AMSET (r2SCAN's bands fitted to HSE06's, with spin-orbit coupling) gives tin diselenide [P4₂/nmc, tetragonal] (temperature: 300, bands: hse06, carriers: electrons, doping: 19) a share of polar phonons in the pure crystal's scattering of electrons at 300 K of 98 %, a rate at which polar phonons scatter electrons in the pure crystal at 300 K of 40.4 per ps, a conductivity with 10¹⁹ electrons per cm³ at 300 K by AMSET of 581 S/cm and a Seebeck coefficient with 10¹⁹ electrons per cm³ at 300 K by AMSET of -109 μV/K.